DFT results

Compound  Symmetry  Functional  Mean binding energy of H in the voids [eV per atom]  Swelling on filling with H [%]  H atoms taken up per formula unit  Energy above rivals once filled with H [meV per atom]  Mean binding energy of the H that fills it [eV]
hexagonal URhIn  P-62m  r²SCAN  0.34  3.6  0.67  33  0.34